Calculated properties

When SiS (Cmc21) is calculated with r²SCAN+D3(BJ), the unit cell volume is 176.6 Å³, the number of atoms in the cell is 8 and the volume per atom is 22.08 Å³.
When Ba2HfZrSO5 (No. 74) is calculated with SevenNet-0 (machine-learned potential), the cell volume V (40 atoms) is 670.2 Å³.
When Ga2STe2 (C2/m) is calculated with r²SCAN+D3(BJ), the conventional cell volume is 604.1 Å³, the number of formula units Z is 4 and the volume per atom is 30.21 Å³.
We ran r²SCAN+D3(BJ) on ZnSn2O3 (P4mm) and found that its conventional cell volume is 203.3 Å³, its number of atoms in the cell is 12 and its volume per atom is 16.94 Å³.
We ran DFT-HSE06 on CuGa3As2Se2 (No. 115) and found that its volume of the unit cell is 180.5 Å³ and its number of formula units Z is 1.
When YHfB4 (No. 191) is calculated with DFT-PBEsol, the cell volume V (6 atoms) is 64.14 Å³.
We ran DFT-r2SCAN on ZrTiAg (No. 107) and found that its unit cell volume is 114.9 Å³, its number of formula units Z is 2 and its volume per atom is 19.15 Å³.
We ran rev-vdW-DF2 on Cr2OSI2 (No. 25) and found that its unit cell volume is 137.7 Å³, its number of formula units Z is 1 and its volume per atom is 22.94 Å³.
When SrCu2O4 (No. 88) is calculated with DFT-r2SCAN, the unit cell volume (Z = 4) is 337.6 Å³.
When Mg14FeCrO16 (No. 47) is calculated with r²SCAN+U, the unit cell volume (Z = 1) is 302.7 Å³.
We ran PET-MAD-S 1.6 (machine-learned potential) on HfZrSi2 (No. 123) and found that its unit cell volume is 76.49 Å³ and its number of atoms in the cell is 4.
When wurtzite InN (P63mc) is calculated with DFT-PBE, the conventional cell volume (Z = 2) is 64.26 Å³.
When AgZn2AlS4 (I-42m) is calculated with DFT-HSE06, the volume of the conventional unit cell is 330.4 Å³ and the number of formula units Z is 2.
We ran DFT-HSE06 on rock-salt PbSe (No. 225) and found that its unit cell volume (8 atoms) is 235.0 Å³.
We ran optB88-vdW on RbSeS2 (P1) and found that its volume of the unit cell (8 atoms) is 239.9 Å³.
When CdI2-type HfSe2 is calculated with PBE+D3(BJ), the volume of the conventional unit cell is 72.92 Å³ and the number of atoms in the cell is 3.